DFT results

Task: estimate the r2SCAN result for a (211) slab of bismuth copper oxide BiCu2O4 in I41/a (O termination above Cu, from the bulk band edges).
Answer: surface ionization potential (IP) 5.73 eV

Q: What does r2SCAN+rVV10 give for C8H10O8 in P21/c?
A: The hole effective mass along [001] is 4.3 m_0.